According to vdW-DF, tetragonal Au4 Sb1 Sn1 (P4mm, #99) has a cell volume V (6 atoms) of 137.5 Å³ and a volume per atom of 22.92 Å³.

At the HSE06 hybrid DFT level, tetragonal Cd1 Se1 Sn4 Te4 (I4mm, #107) shows a cell volume V (20 atoms) of 608.5 Å³.

At the DFT (PBE) level, monoclinic Pb1 Se1 Sn1 Te1 (Cm, #8) shows a cell volume V of 503.8 Å³ and a number of formula units Z of 4.

At the r2SCAN meta-GGA level, CsTaF6 (R-3) shows a cell volume V (hexagonal axes) of 434.9 Å³ and a number of formula units Z of 3.

At the r2SCAN meta-GGA level, monoclinic Ca2 Ge1 O8 Si1 Sr2 (C2, #5) shows a cell volume V of 403.3 Å³ and a number of formula units Z of 2.

According to r2SCAN meta-GGA, triclinic Cu2 Mo3 Se4 (P-1, #2) has a cell volume V of 353.3 Å³ and a number of atoms in the cell of 18.

According to r2SCAN meta-GGA, DyAuSi (P-6m2) has a cell volume V of 61.68 Å³ and a number of atoms in the cell of 3.

According to r2SCAN meta-GGA, orthorhombic Ir2 Mg1 O6 Pt1 (Cmmm, #65) has a cell volume V (20 atoms) of 224.8 Å³ and a volume per atom of 11.24 Å³.

At the DFT (PBEsol) level, trigonal Ni6 Sr1 (P-31m, #162) shows a cell volume V (7 atoms) of 108.3 Å³.

At the r2SCAN+rVV10 level, monoclinic H1 P2 (C2/m, #12) shows a cell volume V of 202.4 Å³ and a number of atoms in the cell of 12.

At the SevenNet-l3i5 (machine-learned potential) level, orthorhombic Hf1 O4 Te1 (Cmmm, #65) shows a cell volume V (12 atoms) of 164.5 Å³.

At the WC level, trigonal Cu2 La1 S4 Y1 (P-3m1, #164) shows a cell volume V (8 atoms) of 214.8 Å³.